DFT results

[r²SCAN] Ag2HfIn (Fm-3m): crystal density = 11.13 g cm⁻³, formation energy with respect to competing phases = 80 meV/atom, E_coh per atom = 3.67 eV/atom, Fermi-level density of states = 0.33 per eV per atom
[PBEsol+SOC] trigonal AlNdSi2 (No. 164): density of electronic states g(E) within roughly 0.2 eV on either side of the Fermi level = 1.469 states/eV per atom, maximum local spin moment = 2.992 μ_B, largest single-atom μ_orb (magnitude) = 2.189 μ_B
[PET-MAD-S 1.6+D3(BJ) (machine-learned potential)] cubic VAg3Se4 (No. 215): formation energy = -0.32 eV/atom
[r2SCAN+rVV10] Li2BaSnSe4 (I-42m): Ba NQCC (absolute value) = 6.44 MHz, highest Ba NQR frequency = 3.22 MHz, EFG Vzz (Sn) = -0.28 ×10²¹ V/m², EFG asymmetry (Sn) = 0.00, EFG Vzz (Se) = 30.3 ×10²¹ V/m², EFG asymmetry (Se) = 0.03
[r²SCAN] rhombohedral Ga2BaAs2O7 (No. 155): gravimetric heat capacity at constant volume (298 K) = 0.427 J g⁻¹ K⁻¹
[r2SCAN+rVV10] monoclinic RuC3O3Br2 (No. 12): K0 = 13 GPa
[r2SCAN+SOC] Ba2Ag2S2Se (C2/m), (001) surface, 17.8 Å film: surface electron affinity (EA) = 2.93 eV
[r²SCAN] tetragonal Pd4Ni (No. 139): mean atomic volume = 14.2 Å³/atom
[HSE] orthorhombic SrCs4O3 (No. 61): calculated smallest direct band-gap energy Eg,dir = 2.07 eV
[r²SCAN] tetragonal SnIn3 (No. 139): calculated bandgap = 0.00 eV
[r²SCAN] monoclinic MgCu2SiTe3S (No. 8): reflectivity at 58.4 nm (TDDFT) = 3.4 %, reflectivity at 30.4 nm (TDDFT) = 0.07 %, attenuation length at a wavelength of 58.4 nm from time-dependent DFT = 32.0 nm, attenuation length at a wavelength of 30.4 nm from time-dependent DFT = 64.2 nm
[r2SCAN+rVV10 with HSE06 band edges] tetragonal CdMgTe2 (No. 115), Te self-interstitial: number of unpaired electrons in the +2 charge state = 0.00, number of unpaired electrons in the +1 charge state = 1, number of unpaired electrons in the 0 charge state = 0.00
[HSE] orthorhombic CsSbF4 (No. 55): calculated smallest direct band-gap energy Eg,dir = 5.84 eV, calculated band gap with SOC = 5.79 eV, calculated Eg^dir (with SOC) = 5.79 eV
[r2SCAN+rVV10] orthorhombic FrH2Cl (No. 59): formation energy = -1.09 eV/atom
[r2SCAN with HSE06 band edges] CaGeN2 (I-42d), N vacancy, in equilibrium with the phases into which the crystal would decompose (remark: The perfect crystal gains by a distortion that a defect or a carrier set off in another calculation, so it is probably unstable at 0 K, and these numbers are for the undistorted form): formation energy in the -3 charge state with the Fermi level at the valence band maximum = 13.20 eV
[r²SCAN] tetragonal Mn3Si4 (No. 139): NN Mn–Si separation = 2.31 Å
[r²SCAN] monoclinic AlCo2Mg3La2 (No. 8): unscreened Drude plasma energy = 3.09 eV, unscreened plasma energy (minimum over polarisation directions) = 2.71 eV, lowest-energy plasmon = 12.02 eV, solar absorptance at zero transmittance = 44 %, visible light transmittance of a 10 nm film = 23 %, width of the hyperbolic frequency range = 0.00 eV
[r²SCAN] La3NiRh2InSn2 (Amm2): (ρλ)_max (worst transport axis) = 27.5 ×10⁻¹⁶ Ω m²
[r2SCAN+rVV10] MgHg2ZnSe4 (I-4), (110) surface: surface energy = 0.44 J m⁻²
[r²SCAN] tetragonal RhW4Nb5 (No. 123) (remark: metallic, and in good metals electrons carry most of the heat): bulk-to-shear modulus ratio = 3.32, vl = 5.10 km s⁻¹, shear sound velocity = 2.37 km s⁻¹, average elastic wave velocity vm = 2.66 km s⁻¹, θ_Debye = 310 K, κL,min = 0.84 W/(m·K)
[r2SCAN+rVV10] orthorhombic CdHgAsBr (No. 51): E_hull = 27 meV/atom, E_coh per atom = 2.07 eV/atom, crystal density = 6.38 g cm⁻³, energy of formation including the spin-orbit interaction = -0.422 eV/atom
[r²SCAN] orthorhombic Mn5LaP3 (No. 63): electronic density of states at the Fermi level N(EF) = 0.41 per eV per atom
[optB86b-vdW] tetragonal In2Au2Ca (No. 139): density of electronic states g(E) within roughly 0.2 eV on either side of the Fermi level = 0.499 states/eV per atom
[r²SCAN] hexagonal ZnV2C (No. 194): unscreened Drude plasma energy = 2.27 eV, lowest-energy plasmon = 14.57 eV, solar absorptance at zero transmittance = 44 %, visible light transmittance of a 10 nm film = 20 %, width of the hyperbolic frequency range = 0.00 eV, mean imaginary part of the interband dielectric function from 800 to 2500 nm = 42
[r²SCAN] MnCoNiSb (F-43m): CIE L* = 77, a* coordinate in CIELAB color space = 4, colour coordinate b* = 6, C*ab = 7
[r²SCAN] Ca2B8O13(OH)2 (P-1): C24 = 0.2 GPa, C25 = 5.4 GPa, C26 = -8.4 GPa, C34 = -2.7 GPa, C35 = 14.6 GPa, C36 = -15.8 GPa
[r2SCAN+rVV10] monoclinic TiRb2TeSeS (No. 12): formation energy = -1.37 eV/atom
[r²SCAN] tetragonal Ga3PtIr3Mn (No. 141): calculated bandgap = 0.00 eV
[r²SCAN] tetragonal Hg2Ag2BaO4 (No. 125), at 300 K: median heat-carrier MFP = 18 nm, κ-weighted median phonon speed = 1.4 km s⁻¹, median relaxation time of heat-carrying phonons = 11 ps
[r²SCAN] tetragonal Al2AuTc (No. 123): formation energy = -0.49 eV/atom
[r2SCAN+U] triclinic NiZnF4 (No. 2), at 300 K: phonon thermal conductivity along the a axis = 2.0 W/(m·K), lattice thermal conductivity κl in the b direction = 1.9 W/(m·K), lattice thermal conductivity along the c axis = 2.6 W/(m·K)
[r2SCAN+rVV10] FeAl6(001) on GeSb2Te4(0001) (remark: this method failed a lab check: work of separation): ideal work of separation (W_sep) = 1.07 J m⁻²